Computed values

We ran PET-MAD-S 1.6 (machine-learned potential) on CaMoO₃ in I4/mcm, no. 140 and found that its cell volume V (20 atoms) is 236.6 Å³.

We ran PBEsol on CoNiSi₂ in Pmc2₁, no. 26 and found that its conventional cell volume (8 atoms) is 92.71 Å³.

We ran PET-OMat-S (machine-learned potential) on CsVAsPS₇ in P1, no. 1 and found that its volume of the conventional unit cell is 313.0 Å³ and its number of atoms in the cell is 11.

When Mg₂BeCd₃Se₆ in P3m1, no. 156 is calculated with r2SCAN, the unit cell volume is 312.8 Å³ and the number of formula units Z is 1.

We ran rVV10 on InGa₂Te₃ in Cm, no. 8 and found that its cell volume V (Z = 4) is 795.4 Å³ and its volume per atom is 33.14 Å³.

When Hf₂ZrGeO₈ in P2, no. 3 is calculated with PBE, the unit-cell volume is 161.2 Å³, the number of atoms in the cell is 12 and the volume per atom is 13.44 Å³.

When Ag2HfTiO5 in P1 is calculated with r2SCAN, the conventional cell volume (18 atoms) is 242.6 Å³ and the volume per atom is 13.48 Å³.

We ran r2SCAN on BaCu(SeO3)2 in C2/c and found that its unit cell volume (Z = 4) is 665.2 Å³ and its volume per atom is 16.63 Å³.

When lithium metathioborate in P3m1, no. 156 is calculated with LDA, the unit-cell volume (Z = 1) is 57.34 Å³.

We ran OFR2 on Zr5Mo2 in I4/mmm and found that its volume of the unit cell is 282.5 Å³ and its number of formula units Z is 2.

When Sr5CaZn6 in Cmmm is calculated with r2SCAN, the unit cell volume is 684.5 Å³ and the number of atoms in the cell is 24.

When Sc3RuGa3Ge2 in P-62m is calculated with HSE12s+SOC, the unit cell volume (9 atoms) is 156.4 Å³.

We ran PBEsol on RbKSc₂P₂O in I4mm, no. 107 and found that its cell volume is 311.1 Å³ and its number of formula units Z is 2.

We ran r2SCAN+rVV10 on CaTm₂Te₄ in P2/m, no. 10 and found that its conventional cell volume (Z = 1) is 232.6 Å³.

We ran r2SCAN+rVV10 on AsTeS₂ in P1, no. 1 and found that its volume of the conventional unit cell (8 atoms) is 232.7 Å³ and its volume per atom is 29.09 Å³.

We ran r2SCAN on Sr₂TiBiO₆ in P4/mmm, no. 123 and found that its unit-cell volume (Z = 1) is 139.4 Å³ and its volume per atom is 13.94 Å³.

When Re3S5Se in P3m1 is calculated with r2SCAN+D3(BJ), the conventional cell volume (9 atoms) is 167.2 Å³.

We ran PBEsol on Ba₂ZrTaO₆ in Fm3̄m, no. 225 and found that its cell volume V (40 atoms) is 562.6 Å³.

We ran SG4 on NbMoB₂ in Pmc2₁, no. 26 and found that its unit cell volume (8 atoms) is 85.38 Å³.

When V₃BO₆ in Pnma, no. 62 is calculated with r2SCAN+U, the cell volume is 386.4 Å³, the number of atoms in the cell is 40 and the volume per atom is 9.660 Å³.

We ran SevenNet-0 (machine-learned potential) on SrCaTi₂O₆ in Fm3̄m, no. 225 and found that its unit cell volume (40 atoms) is 480.6 Å³ and its volume per atom is 12.02 Å³.

When Y₂ScInN₄ in R3m, no. 160 is calculated with PBEsol, the cell volume V (hexagonal axes) is 313.4 Å³, the number of atoms in the cell is 24 and the volume per atom is 13.06 Å³.

We ran r2SCAN+rVV10 on GaSbHBr in P3m1, no. 156 and found that its conventional cell volume (4 atoms) is 107.4 Å³.

When Ni₂AuSn in Cmcm, no. 63 is calculated with PBEsol, the conventional cell volume is 228.0 Å³ and the number of atoms in the cell is 16.